First-principles data

According to r2SCAN+U, orthorhombic CaCrO(AsO4) (space group P2_12_12_1) has an average partial charge on calcium by Bader partitioning of 1.65 e, an average partial charge on chromium by Bader partitioning of 1.88 e, an average partial charge on arsenic by Bader partitioning of 2.82 e and an average partial charge on oxygen by Bader partitioning of -1.27 e.
At the r2SCAN+rVV10 with HSE06 band edges level, the N_Te defect in monoclinic GaAlTe3 (space group Cc) (at (0.36, 0.42, 0.62) on Wyckoff site 4a, growth optimized to form this defect) shows a defect formation energy at the valence band maximum (q = 0) of 2.84 eV and a defect formation energy at the valence band maximum (q = -1) of 2.88 eV.
According to HSE06 + SOC, AlP1−xSbx (x = 0.1875)/GaP1−xSbx (x = 0.5) on a (001) AlAs substrate has a conduction band offset (GaP0.5Sb0.5 relative to AlP0.8125Sb0.1875) of 0.613 eV, a valence band offset (AlP0.8125Sb0.1875 relative to GaP0.5Sb0.5) of -0.836 eV, a theoretical E_g(AlP0.8125Sb0.1875) of 1.50 eV and a theoretical E_g(GaP0.5Sb0.5) of 1.28 eV.
According to r²SCAN, CoCrS3 (space group P21/m) (at 600 K) has a median group velocity of heat-carrying phonons along the direction of highest thermal conductivity of 2.5 km/s and a median lifetime of phonons carrying heat along the best-conducting direction of 4.2 ps.
At the r2SCAN shifted to the HSE06 gap level, cubic CsBaRhF6 (space group F-43m) shows a static refractive index n(0) of 1.61, an ε_∞ of 2.60, a n(589 nm) of 1.63, a ν_d of 65, a direct-transition absorption onset at α = 1 × 10⁴ cm⁻¹ of 4.99 eV and a theoretical blueshift of the absorption onset from the bandgap of 0.35 eV.
According to r²SCAN, tetragonal Ba2Rh3PtSn4 (space group P-4m2) has a barium electric field gradient (V_zz) of -1.50 ×10²¹ V/m², an asymmetry parameter of the electric field gradient at Ba of 0.44, a magnitude of e²qQ/h at the Ba site of 8.55 MHz and a highest NQR transition frequency for Ba of 4.41 MHz.
At the r²SCAN level, tetragonal Ca2Ni3IrSi4 (space group P-4m2) shows an energy width ΔE of the hyperbolic window of 0.00 eV and a mean ε2 over 800–2500 nm (interband only, no Drude term) of 40.
According to r²SCAN, Ca2Pd12P7 (space group P-3) has a reflectance at a wavelength of 450 nm of 42 %, a reflectance at a wavelength of 550 nm of 51 %, a reflectance at a wavelength of 633 nm of 54 % and a reflectance at a wavelength of 650 nm of 54 %.
At the r2SCAN with HSE06 band edges level, the B_i defect in tetragonal B2AsP (space group P-4m2) (remark: further charges may be stable) shows a number of unpaired electrons (q = +1) of 0.00, a number of unpaired electrons (q = 0) of 1 and a number of unpaired electrons (q = -1) of 0.00.
At the HSE06 level, MnNbZn4 (space group F-43m) shows a magnetic moment per atom of 0.10 μ_B/atom.
According to r²SCAN, Zr–Ta–B glass (60 at.% Zr, 14 at.% Ta and 26 at.% B) (remark: a learned potential made the glass) has a mass density of 7.60 g cm⁻³.
At the r²SCAN level, Sr6BiAl(BO3)6 (space group R-3) shows a theoretical lowest direct energy gap with spin–orbit effects of 3.78 eV.
At the r2SCAN+U level, Ba3Ti20O40 (space group C2/m) shows an average partial charge on barium by Bader partitioning of 1.71 e, an average partial charge on titanium by Bader partitioning of 2.29 e and an average partial charge on oxygen by Bader partitioning of -1.27 e.
At the SCAN+rVV10 level, tetragonal YAg2Ga2 (space group I4/mmm) shows an E_f of -0.46 eV/atom.
At the r2SCAN+rVV10 level, rhombohedral Na3La3PaS8 (space group R-3m) shows an E(VB) − E(VB−1) in the spin channel of the valence-band maximum of 2.39 eV and an absolute energy difference between the majority- and minority-spin VBMs of 2.34 eV.
According to r2SCAN+rVV10, monoclinic Rb2Cu2ThTe4 (space group C2/m) has a hole effective mass along the b axis of 0.28 m0 and a hole eff. mass (a direction) of 1.5 m0.
At the r²SCAN level, monoclinic ordered LiGaSe0.5S1.5 (space group C2) shows a theoretical bandgap of 3.35 eV.
At the r²SCAN level, orthorhombic LaNiCu2 (space group Cmcm) shows a g(E_F) of 0.51 per eV per atom.
According to r²SCAN, monoclinic Ba4Sr3Ca4 (space group C2/m) has an elastic constant C44 of 7.5 GPa, an elastic constant C55 of 5.5 GPa, an elastic constant C66 of 10.2 GPa, an elastic constant C15 of -4.8 GPa, an elastic constant C25 of 4.6 GPa and an elastic constant C35 of -0.6 GPa.
According to r²SCAN, tetragonal La4Ge2Te (space group I-42d) has a magnitude of e²qQ/h at the Ge site of 24.2 MHz, a highest NQR transition frequency for Ge of 3.91 MHz, a tellurium electric field gradient (V_zz) of 8.46 ×10²¹ V/m² and an asymmetry parameter of the electric field gradient at Te of 0.00.
According to r2SCAN+rVV10, Cu4AlP2 (space group R-3m) has a ρ of 5.80 g cm⁻³, a signed distance to the hull of all other phases (positive above) of 224 meV/atom, an E_coh of 3.94 eV/atom and a DOS at the Fermi level of 0.27 per eV per atom.
According to PET-MAD-S 1.6 (machine-learned potential), In2Ga3Al2As7 (space group R3m) has a frequency of the lowest Γ-point optical mode (negative values denote imaginary frequencies) of 30.89 1/cm, a κ_l,avg (300 K) of 17.13 W m⁻¹ K⁻¹, a basal-plane (⊥ c) lattice thermal conductivity at T = 300 K of 20.35 W m⁻¹ K⁻¹, a c-axis κ_lat at 300 K of 10.70 W m⁻¹ K⁻¹ and a directionally averaged lattice thermal conductivity at 300 K without isotope scattering of 17.29 W m⁻¹ K⁻¹.
At the r²SCAN level, hexagonal HfCo6P4 (space group P-6m2) (remark: metallic, and in good metals electrons carry most of the heat) shows a Pugh's ratio B/G of 2.12, a speed of sound (longitudinal) of 6.50 km/s, a transverse elastic wave velocity v_t of 3.50 km/s, an average sound velocity of 3.90 km/s, a Debye characteristic temperature of 517 K and a minimum lattice thermal conductivity of 1.5 W m⁻¹ K⁻¹.
At the r²SCAN level, La5AuGa4Al15 (space group I4mm) shows a La 5d PDOS at E_F (states/eV/La atom) of 0.92, a La 4f PDOS at E_F (states/eV/La atom) of 0.18, an Au 5d PDOS at E_F (states/eV/Au atom) of 0.058, a Ga 4s PDOS at E_F (states/eV/Ga atom) of 0.20, a Ga 4p PDOS at E_F (states/eV/Ga atom) of 0.30 and an Al 3p PDOS at E_F (states/eV/Al atom) of 0.24.
At the r2SCAN+U level, the (11-1) surface of Sr3NiScO6 (space group C2/c) (ending in 2 Sr over O) shows a perpendicular relaxation of the outermost strontium atoms away from the slab's central plane of -0.19 Å.
According to HSE06 + SOC, negative charge carriers (e⁻) in tetragonal Na3RuH7 (space group P4_2/mnm) has a Seebeck coefficient at 900 K and a carrier concentration of 1e+18 cm⁻³ of -673 uV/K, a Seebeck coefficient at 900 K and a carrier concentration of 1e+19 cm⁻³ of -475 uV/K, a Seebeck coefficient at 900 K and a carrier concentration of 1e+20 cm⁻³ of -278 uV/K and a Seebeck coefficient at 900 K and a carrier concentration of 1e+21 cm⁻³ of -104 uV/K.
According to r2SCAN+rVV10, hexagonal Ba4RhCuZn2 (space group P-6m2) has a rhodium electric field gradient (V_zz) of 6.87 ×10²¹ V/m², an asymmetry parameter of the electric field gradient at Rh of 0.00, a copper electric field gradient (V_zz) of 4.73 ×10²¹ V/m², an asymmetry parameter of the electric field gradient at Cu of 0.00, a magnitude of e²qQ/h at the Cu site of 25.2 MHz and a highest NQR transition frequency for Cu of 12.6 MHz.
According to r²SCAN, tetragonal Fe2MnAl (space group P4/mmm) has a magnetic moment per atom of 2.01 μ_B/atom. Experimentally, Fe2MnAl (L21) has a saturation moment per atom of 0.395 μB (spontaneous magnetisation at 4.2 or 5 K).
According to DD-RSH-CAM, the Sn_Be defect in chalcopyrite BeSnAs2 (remark: further charges may be stable) has a (2+/+) double donor level above the valence band of 1.23 eV, a (2+/+) double donor level below the conduction band of 0.10 eV, a (+/0) donor level above the valence band of 1.31 eV and a (+/0) donor level below the conduction band of 0.03 eV.
According to r2SCAN+rVV10, monolayer WSe2 on Sc(0001) (remark: the sheet didn't stay whole) has a work of adhesion W_adh for rigid separation of 2.00 J/m², an interfacial separation d_int of 2.00 Å, a work function Φ of the contact of 3.69 eV and a vacuum level shift on adding the 2D layer of 0.316 eV.
At the MS0 level, tetragonal CClAs (space group I4mm) (external pressure of 1.5 GPa) (remark: doubtful) shows a reciprocal of the direction-averaged inverse hole effective mass of 1.104 m0.
At the r²SCAN level, tetragonal NpAl2Ge (space group P4/mmm) shows a magnetic moment per atom of 0.00 μ_B/atom.